Computed values

We ran an independent-particle absorption spectrum (r2SCAN+U, shifted to HSE06's gap) on inverse spinel nickel manganite in #91 (gap: HSE06, wavelength: 589, thickness: 500) and found that its calculated height of the onset of absorption above the band gap is 0.32 eV, its refractive index at 589 nm is 2.93 and its birefringence at 589 nm is 0.039.